DFT results

According to r²SCAN, a single magnesium impurity atom in ε-Ag3Sn (space group Pmmn) (remark: it replaces Sn) has a heat of solution at saturation of 0.02 eV and a change of volume of -5.6 Å³ per solute atom.